Within r2SCAN+rVV10, Hg2HfCl5 (space group P-1) is found to have an energy above the convex hull of 82 meV/atom, an atomization energy per atom of 3.31 eV per atom, a N(E_F) of 0.06 per eV per atom, a γ_bare of 1.20 mJ/(mol K²), a ρ of 5.64 g/cm³ and a ΔH_f (incl. SOC) of -1.462 eV per atom. Within r2SCAN+rVV10, Ho2 Te5 (space group Cmcm, #63) (remark: 4f levels left out) is found to have an energy above the convex hull of 15 meV/atom, a N(E_F) of 0.16 per eV per atom, a γ_bare of 2.59 mJ/(mol K²), a ρ of 7.90 g/cm³ and a ΔH_f (incl. SOC) of -1.177 eV per atom. Cu3 Ni1 Pd1 (space group P-1, #2) was studied in r²SCAN, where its energy above the convex hull equals 66 meV/atom, its atomization energy per atom equals 4.10 eV per atom, its N(E_F) equals 0.48 per eV per atom, its γ_bare equals 5.70 mJ/(mol K²) and its ρ equals 9.86 g/cm³. Ga2 Sn3 Sr3 (space group Cmcm, #63) was studied in r²SCAN, where its energy above the convex hull equals 83 meV/atom, its atomization energy per atom equals 3.20 eV per atom, its N(E_F) equals 0.27 per eV per atom, its γ_bare equals 5.20 mJ/(mol K²), its ρ equals 5.38 g/cm³ and its ΔH_f (incl. SOC) equals -0.594 eV per atom. Within r²SCAN, Sc5Sb4As (space group I4/mmm) is found to have an energy above the convex hull of 26 meV/atom, an atomization energy per atom of 4.51 eV per atom, a N(E_F) of 0.14 per eV per atom, a γ_bare of 3.2 mJ/(mol K²), a ρ of 5.34 g/cm³ and a ΔH_f (incl. SOC) of -1.191 eV per atom. spinel nickel cobalt sulfide (NiCo2S4) was studied in r²SCAN, where its energy above the convex hull equals 0.0 meV/atom, its atomization energy per atom equals 4.24 eV per atom, its N(E_F) equals 0.42 per eV per atom, its γ_bare equals 7.00 mJ/(mol K²) and its ρ equals 5.04 g/cm³. Cu3 O6 Ru1 (space group R-3, #148) was studied in r2SCAN+U, where its energy above the convex hull equals 85 meV/atom, its N(E_F) equals 0.25 per eV per atom, its γ_bare equals 5.9 mJ/(mol K²) and its ρ equals 6.26 g/cm³. Within r²SCAN, Ag2 Cu1 Pd3 (space group P-3m1, #164) is found to have an energy above the convex hull of 21 meV/atom, an atomization energy per atom of 3.73 eV per atom, a N(E_F) of 0.46 per eV per atom, a γ_bare of 6.60 mJ/(mol K²) and a ρ of 10.97 g/cm³.